We ran DFT-r2SCAN on Al16Co7Ti6 (Fm-3m) and found that its unit cell volume (Z = 4) is 1596 Å³. We ran DFT-r2SCAN on Ba2ThSb4 (R-3m) and found that its unit cell volume (hexagonal axes, 21 atoms) is 790.6 Å³ and its volume per atom is 37.65 Å³.